Q: What does LAK give for Zr2As (space group P-62m)?
A: The conventional cell volume (Z = 3) is 184.7 Å³.

Q: What does DFT (r2SCAN) give for ZrAlCN (space group P4/mmm)?
A: The conventional cell volume (4 atoms) is 44.78 Å³.